First-principles data

m-GaTe
functional: r²SCAN+D3
electronic permittivity: 8.58
expt.: electronic permittivity 6.2

F₁₄K₅V₃ (space group No. 66)
functional: HSE06
electronic permittivity: 2.09
refractive index: 1.45
birefringence: 0.006
reflectance below the gap: 0.033
electronic polarisability: 21.4 Å³ per formula unit